Computed values

| crystal | symmetry | method | interband imaginary permittivity ε″ at 0.5 eV | interband imaginary permittivity ε″ at 0.75 eV | interband imaginary permittivity ε″ at 1 eV | interband imaginary permittivity ε″ at 1.25 eV | interband imaginary permittivity ε″ at 1.5 eV | interband imaginary permittivity ε″ at 2 eV |
|---|---|---|---|---|---|---|---|---|
| Tb2CdGe2 | P4/mbm | r2SCAN | 23 | 20 | 18 | 19 | 19 | 19 |